Calculations on La3TaO7 (lanthanum tantalum oxide) (P-1, #2) with HSE06 hybrid DFT yield an electronic part of the relative permittivity (ε_el) of 4.13, a refractive index (RI) of 2.03, a birefringence of 0.031, a below-bandgap Fresnel reflectance of 0.116 and an electronic polarizability of 20.5 Å³ per formula unit. With DFT (PBEsol), we obtain for a (010)-oriented film of TlCdSb (thallium cadmium antimonide) (about 10 Å thick, with Hg for the outermost Tl) a WF of 4.55 eV. Calculations on K2SnSeTe (P2_1/m, #11) (+2.25% uniaxial strain along [010], other dimensions held) with HSE06 hybrid DFT yield a calculated E_g (direct) of 1.533 eV, an E_strained − E_unstrained of 1.969 meV/atom and a uniaxial stress (+ tensile, − compressive) of 0.748 GPa. Calculations on HfTe4Cl6 (P-1, #2) with r2SCAN+rVV10 yield a shortest Hf–Cl bond length of 2.42 Å and a Te–Te nearest-neighbor distance of 2.69 Å. Calculations on La6Ti2O5S8 (P2_1/m, #11) with r2SCAN meta-GGA yield a volume per atom of 19.9 Å³ per atom. Calculations on Ge3SiC4 (P-6m2, #187) with r2SCAN+rVV10 yield a volume per atom of 15.1 Å³ per atom. Calculations on FrRbVS3 (francium rubidium vanadium sulfide) (C2/m, #12) with r2SCAN+rVV10 yield a mean atoms-in-molecules (AIM) charge on Fr of 0.83 e, a mean atoms-in-molecules (AIM) charge on Rb of 0.83 e, a mean atoms-in-molecules (AIM) charge on V of 1.51 e and a mean atoms-in-molecules (AIM) charge on S of -1.05 e. With r2SCAN+rVV10, we obtain for Li3LaPo3 (R-3, #148) a size of the La NMR quadrupolar coupling C_Q of 2.09 MHz, a highest La NQR frequency of 0.447 MHz, a main component V_zz of the EFG tensor at Po of 6.27 ×10²¹ V/m² and a η of the EFG at Po of 0.21. With r2SCAN meta-GGA, we obtain for FeRuIrGe (iron ruthenium iridium germanide) (F-43m, #216) a density of states at the Fermi energy of 0.54 per eV per atom. With DFT (PBEsol), we obtain for AlB2-type YB2 an elastic modulus C33 of 348.7 GPa, an elastic modulus C44 of 170.9 GPa, a ν (Hill average) of 0.146, a polycrystalline P-wave velocity of 8.647 km s⁻¹, a polycrystalline transverse sound velocity of 5.565 km s⁻¹ and a Debye temperature from elastic wave velocities of 798.5 K. Calculations on B2PSb (R3m, #160) (+2% uniaxial strain along [11-20], other dimensions held) with r2SCAN meta-GGA yield a softest optical mode frequency at q = 0 (negative if unstable) of 86.68 cm^-1. Calculations on MgMnGe (magnesium manganese germanide) (Pnma, #62) with r2SCAN meta-GGA yield a magnetic moment of 0.00 μB per atom. With r2SCAN+rVV10, we obtain for Ba2La4Sb3O2 (I4/mmm, #139) a mean atoms-in-molecules (AIM) charge on Ba of 1.30 e, a mean atoms-in-molecules (AIM) charge on La of 1.45 e, a mean atoms-in-molecules (AIM) charge on Sb of -1.84 e and a mean atoms-in-molecules (AIM) charge on O of -1.43 e. Calculations on ZrTi2In4 intermetallic (I4/mmm, #139) with r2SCAN meta-GGA yield a main component V_zz of the EFG tensor at Zr of 7.48 ×10²¹ V/m², a η of the EFG at Zr of 0.00, a size of the Zr NMR quadrupolar coupling C_Q of 31.8 MHz, a highest Zr NQR frequency of 9.55 MHz, a main component V_zz of the EFG tensor at Ti of -3.02 ×10²¹ V/m² and a η of the EFG at Ti of 0.00. With r2SCAN+rVV10, we obtain for Tl3GdBr6 (thallium gadolinium bromide) (P2_1/c, #14) a spin splitting between the valence band edges of 0.07 eV and a conduction band edge splitting ΔE_c between spin channels of 0.53 eV. With HSE06+BSE, we obtain for Na2LiInBr2Cl4 (P1, #1) (+1.6% uniaxial strain along [100]) an E_b^exc of the direct-exciton ground state of 1.482 eV, a spectral position of the lowest-energy bright exciton of 3.434 eV and a 589 nm refractive index with excitonic contributions included of 1.896. With r2SCAN shifted to the HSE06 gap, we obtain for K2IF7 (C2/c, #15) a refractive index n (λ → ∞) of 1.62, an electronic part of the relative permittivity (ε_el) of 2.61, a n at 589 nm of 1.65, an optical birefringence (λ → ∞) of 0.041, a birefringence at 589 nm of 0.036 and a V_d of 29. Calculations on Sr3BiV3O12 (C2/m) with r2SCAN meta-GGA yield an electron effective mass at 3° from the a axis of 2.2 m0, a m_e* along b of 3.1 m0 and a m_e* (3° from c*) of 6.8 m0. With r2SCAN+U, we obtain for Ni2CrO2(BO3) ludwigite a size of the B NMR quadrupolar coupling C_Q of 2.63 MHz and a highest B NQR frequency of 1.31 MHz. With r2SCAN+U, we obtain for Mn5Sn(PO4)6 (P1, #1) a volume scaling exponent of the magnetic moment of 0.20 and a bulk modulus (K) of 131 GPa. Calculations on the (100) surface of Ag4Cu3 (I4mm) (4.2 Å film) with HSE06 hybrid DFT yield a calculated band gap of 0.00 eV. Calculations on conduction-band electrons in RbBrO3 (R3m, #160) with HSE06+SOC yield a (PF/τ)_max (300 K, abs(S) ≥ 100 μV/K) of 4.0 ×10¹⁰ W/(m K² s) and a (PF/τ)_max (600 K, abs(S) ≥ 100 μV/K) of 20 ×10¹⁰ W/(m K² s). With HSE06+SOC, we obtain for p-type conduction in spinel Sn3N4 a Seebeck coefficient α for a doping density of 1e+18/cm³ at 900 K of 894 μV K⁻¹, a Seebeck coefficient α for a doping density of 1e+19/cm³ at 900 K of 697 μV K⁻¹, a Seebeck coefficient α for a doping density of 1e+20/cm³ at 900 K of 498 μV K⁻¹ and a Seebeck coefficient α for a doping density of 1e+21/cm³ at 900 K of 299 μV K⁻¹. With r2SCAN meta-GGA, we obtain for the Tl3Zr/a-Al2O3 interface (remark: a learned potential made the glass; this method failed a lab check: effective work function on HfO₂) an EWF of 3.75 eV.